First-principles data

Within MS0, orthorhombic Ru3Zn2Si (Cmmm) is found to have an average volume per atom of 12.9 Å³/atom. trigonal ordered Mg1.5Hg0.5PbS3 (P3m1) (on the lattice of Mg3Cd2HgS6) was studied in r2SCAN meta-GGA, where its lowest ω_opt(Γ) (< 0 if imaginary) equals -41.12 cm-1.